Simulation summary

MgCdTe2 (space group P-4m2), -1.5% biaxial strain in the (001) plane; r2SCAN; energy relative to the unstrained cell 2.061 meV/atom; mean in-plane stress, positive in tension -0.617 GPa
Ge2 Hf5 Sb2 (space group Cmce); r2SCAN; nearest neighbours (Ge–Ge) 2.73 Å; nearest neighbours (Hf–Ge) 2.75 Å; nearest neighbours (Hf–Sb) 2.89 Å